r²SCAN gives LaPd6Cu6 (Immm) a number of 5d electrons per lanthanum atom in filled states of 2.1, an occupied La 5d band centre relative to EF of -3.19 eV, a number of 4f electrons per lanthanum atom in filled states of 0.2, an occupied La 4f band centre relative to EF of -2.39 eV, a number of 4d electrons per palladium atom in filled states of 9.4 and an occupied Pd 4d band centre relative to EF of -2.73 eV.

r²SCAN+rVV10 predicts that Ru(0001)/rhombohedral BaTiO3(11-20) has a minimum distance across the interface d_min of 2.02 Å and an interface dipole Δ of 1.54 eV.

r²SCAN predicts that rhombohedral Na2LiIrCl6 (R3, #146) has a convex hull distance ΔE_hull of 20 meV per atom, a cohesive energy of the solid of 3.39 eV atom⁻¹, a ρ of 3.21 g cm⁻³ and a formation energy with SOC of -1.529 eV atom⁻¹.

r²SCAN+rVV10 predicts that tetragonal NaLiPo (P4/nmm, #129) has a bulk-to-shear modulus ratio of 1.63, a longitudinal acoustic velocity of 2.89 km/s, a transverse acoustic velocity of 1.68 km/s, a mean sound speed of 1.86 km/s, a TD of 186 K and a minimum lattice thermal conductivity κ_min of 0.39 W/(m·K).

r²SCAN predicts that double perovskite Ba2YbOsO6 has a magnitude of the Yb spin magnetic moment with spin-orbit coupling of 0.78 Bohr magnetons and a magnitude of the Os spin magnetic moment with spin-orbit coupling of 1.24 Bohr magnetons.

r²SCAN+U gives trigonal Ba2NiFe10Sn2O22 (P-3m1, #164) (at a temperature of 600 K) an ω at 50% κph accumulation (100 nm grains) of 62 cm⁻¹ and an ω at 90% κph accumulation (100 nm grains) of 267 cm⁻¹.

r²SCAN+rVV10 predicts that HfS3(001)/tetragonal BaTiO3(110) has a work of interfacial separation of 0.33 J m⁻², a minimum distance across the interface d_min of 2.78 Å and an interface dipole Δ of -0.04 eV.

vdW-DF-cx predicts that tetragonal Ni5AsTe2 (I4/mmm, #139) (remark: doubtful: it includes the strain energy of another functional's geometry) has a ΔEf of -0.21 eV atom⁻¹.

PBEsol gives tetragonal In2SeS (P4/mmm, #123) (3/3 superlattice) an electronic DOS in a window of about ±0.4 eV centered on the Fermi energy of 0.456 states/eV per atom.

r²SCAN gives a neutral Ag vacancy in monoclinic AgZnGaS3 (Cm, #8) a change in net magnetic moment per vacancy of 0.00 Bohr magnetons.

r²SCAN+rVV10 gives monoclinic K3TlNp2Te6 (C2/m, #12) an average Bader volume per K atom of 22.8 Å^3, an average Bader volume per Tl atom of 30.2 Å^3, an average Bader volume per Np atom of 23.2 Å^3 and an average Bader volume per Te atom of 49.5 Å^3.

HSE06+D3 predicts that tetragonal Al2SiTe (I-42d, #122) has a theoretical direct gap Eg^dir of 1.51 eV, a theoretical electronic band gap Eg with SOC included of 1.39 eV and a ρ of 3.43 g cm⁻³.

PBEsol+DMFT at 600 K with U = 3.8 eV predicts that cubic MgMo2O4 (Fd-3m, #227) (u: 3.8, double counting: following, bands: pbesol, kelvin: 600) has a proportion of states on the magnetic ions at the poorer edge of the DMFT band gap, defined as 0 if the gap is absent or set by a broad band of 0.00 %.

r²SCAN predicts that CoSi3P3 (P21) (at 300 K) has an ω at 50% κph accumulation (100 nm grains) of 130 cm⁻¹ and an ω at 90% κph accumulation (100 nm grains) of 221 cm⁻¹.

r²SCAN+rVV10 predicts that C28H26Cu2N6S4 (P-1) has an elastic shear modulus of 6.2 GPa, a tensile modulus of 16.5 GPa, a Poisson's coefficient ν of 0.33, a ρ of 1.70 g cm⁻³, a bulk modulus (K) of 14.2 GPa and a universal anisotropy index (5G_V/GR + KV/KR − 6) of 3.8.

r²SCAN gives tetragonal NaLaHf2O6 (P4/mmm, #123) a theoretical smallest direct gap of 4.369 eV.